DFT results

Pt3Ru2 (R-3m), (0001) biaxial strain, ε = +0.8% by r²SCAN => lowest optical phonon at the zone centre (negative if imaginary) 50.38 cm⁻¹
In2Te2S (Cc) by r²SCAN => formation energy -0.53 eV per atom
Pt2Si(112) [I4/mmm]/Sb2S3(100) [Pnma] interface by r2SCAN+rVV10 => shortest distance across 2.35 Å, interface dipole 0.75 eV
KCaCoCl5 (C2/c) by HSE => calculated band gap 4.83 eV
Li2AgAsSeS3 (Cm), +2.4% biaxial strain in the (100) plane by r²SCAN => energy relative to the unstrained cell 5.107 meV/atom, mean in-plane stress, positive in tension 1.611 GPa
RuV3S6 (P-1) by r²SCAN => mean Bader charge (Ru) 0.70 e, mean Bader charge (V) 1.52 e, mean Bader charge (S) -0.88 e
BaSb2 (P2_1/m) by r2SCAN + SOC (remark: The undoped crystal's own electrons and holes change the coefficient by 10 μV/K or more up to 10²⁰ per cm³ at 300 K, up to 10²⁰ at 600 K and up to 10²⁰ at 900 K, and the second set's often at heavier doping and lower temperature too. Those values, of which some even have their sign reversed, hang on the overlap, and on giving electrons and holes the same relaxation time. r2SCAN can close a real gap) => undoped Seebeck coefficient with scattering by density of states (600 K) 21 μV/K, undoped Seebeck coefficient with scattering by density of states (900 K) 22 μV/K
Ag7Au4Sb (C2/m), (110) slab, thickness t = 11.2 Å by r²SCAN => surface energy 0.95 J/m²